Calculated properties

Q: What does r2SCAN give for Na4SnSi2Se6 [#5]?
A: The mean atoms-in-molecules (AIM) basin volume for Na is 9.9 Å3, the mean atoms-in-molecules (AIM) basin volume for Sn is 25.1 Å3, the mean atoms-in-molecules (AIM) basin volume for Si is 10.8 Å3 and the mean atoms-in-molecules (AIM) basin volume for Se is 39.7 Å3.

Q: What does r²SCAN+rVV10 give for Y6Ge2PTe3 [#12]?
A: The mean atoms-in-molecules (AIM) basin volume for Y is 16.3 Å3, the mean atoms-in-molecules (AIM) basin volume for Ge is 35.2 Å3, the mean atoms-in-molecules (AIM) basin volume for P is 32.7 Å3 and the mean atoms-in-molecules (AIM) basin volume for Te is 40.2 Å3.

Task: estimate the r²SCAN+rVV10 result for Rb3YAc2Te6 [C2/m].
Answer: mean atoms-in-molecules (AIM) basin volume for Rb 30.4 Å3, mean atoms-in-molecules (AIM) basin volume for Y 17.1 Å3, mean atoms-in-molecules (AIM) basin volume for Ac 27.7 Å3 and mean atoms-in-molecules (AIM) basin volume for Te 54.6 Å3

Task: estimate the r2SCAN result for SmNi4Si [#65].
Answer: mean atoms-in-molecules (AIM) basin volume for Sm 16.5 Å3, mean atoms-in-molecules (AIM) basin volume for Ni 12.9 Å3 and mean atoms-in-molecules (AIM) basin volume for Si 13.4 Å3

Task: estimate the r²SCAN+rVV10 result for CsLu5Se8 [#12].
Answer: mean atoms-in-molecules (AIM) basin volume for Cs 39.0 Å3, mean atoms-in-molecules (AIM) basin volume for Lu 14.5 Å3 and mean atoms-in-molecules (AIM) basin volume for Se 35.5 Å3

Q: What does r2SCAN give for Ti12PtSn3 [#47]?
A: The mean atoms-in-molecules (AIM) basin volume for Ti is 13.8 Å3, the mean atoms-in-molecules (AIM) basin volume for Pt is 28.9 Å3 and the mean atoms-in-molecules (AIM) basin volume for Sn is 28.2 Å3.

Q: What does r2SCAN give for BaRh2Zn [#160]?
A: The mean atoms-in-molecules (AIM) basin volume for Ba is 29.2 Å3, the mean atoms-in-molecules (AIM) basin volume for Rh is 23.6 Å3 and the mean atoms-in-molecules (AIM) basin volume for Zn is 16.6 Å3.

Q: What does r²SCAN+U give for MnSb2O6 (manganese antimonate) [#162]?
A: The mean atoms-in-molecules (AIM) basin volume for Mn is 10.7 Å3, the mean atoms-in-molecules (AIM) basin volume for Sb is 9.0 Å3 and the mean atoms-in-molecules (AIM) basin volume for O is 13.5 Å3.

Q: What does r2SCAN give for CoNiRh [#44]?
A: The mean atoms-in-molecules (AIM) basin volume for Co is 10.5 Å3, the mean atoms-in-molecules (AIM) basin volume for Ni is 10.8 Å3 and the mean atoms-in-molecules (AIM) basin volume for Rh is 14.6 Å3.

Q: What does r2SCAN give for Y3PdIn3Si2 [P-62m]?
A: The mean atoms-in-molecules (AIM) basin volume for Y is 16.5 Å3, the mean atoms-in-molecules (AIM) basin volume for Pd is 22.8 Å3, the mean atoms-in-molecules (AIM) basin volume for In is 22.8 Å3 and the mean atoms-in-molecules (AIM) basin volume for Si is 27.2 Å3.

Q: What does r²SCAN+rVV10 give for K3ScS3 [#12]?
A: The mean atoms-in-molecules (AIM) basin volume for K is 22.8 Å3, the mean atoms-in-molecules (AIM) basin volume for Sc is 11.6 Å3 and the mean atoms-in-molecules (AIM) basin volume for S is 42.8 Å3.

Q: What does r2SCAN give for La4Ti5O2S12 [#38]?
A: The mean atoms-in-molecules (AIM) basin volume for La is 19.8 Å3, the mean atoms-in-molecules (AIM) basin volume for Ti is 9.5 Å3, the mean atoms-in-molecules (AIM) basin volume for O is 12.0 Å3 and the mean atoms-in-molecules (AIM) basin volume for S is 25.3 Å3.